Calculated properties

[r2SCAN] Na2CrMoS4 (R-3m, No. 166): cell volume (hexagonal axes) = 448.3 Å³, number of formula units Z = 3, volume per atom = 18.68 Å³
[r2SCAN] UGeAs (I4/mmm, No. 139): volume of the conventional unit cell = 257.0 Å³, number of formula units Z = 4
[r2SCAN] Li2Zn2SbP (P-4m2): unit cell volume = 109.8 Å³, number of formula units Z = 1
[r2SCAN+D4] HfTe2 (P63mc): conventional cell volume (6 atoms) = 191.9 Å³, volume per atom = 31.99 Å³
[r2SCAN] CuAu-ordered InGaSb2: unit cell volume = 128.0 Å³, number of formula units Z = 1
[r2SCAN+rVV10] FeIBrF (P42mc, No. 105): conventional cell volume (Z = 2) = 195.7 Å³
[r2SCAN] Bi2Ru2O7 pyrochlore: cell volume (Z = 8) = 1104 Å³
[r2SCAN] Al2(HPO4)(H2PO4)(PO4) (P1): unit-cell volume (20 atoms) = 284.6 Å³
[PBEsol] PbSi5N8 (I-4): cell volume = 299.5 Å³, number of formula units Z = 2, volume per atom = 10.70 Å³
[rigid-ion Morse (force field)] Li8TiGeO8 (Amm2, No. 38): unit-cell volume = 358.9 Å³, number of formula units Z = 2, volume per atom = 9.970 Å³
[TM] TiHf2O6 (P-31m, No. 162): conventional cell volume (Z = 1) = 103.7 Å³, volume per atom = 11.52 Å³
[r2SCAN] MoFe2 (Fd-3m): volume of the unit cell = 311.8 Å³, number of atoms in the cell = 24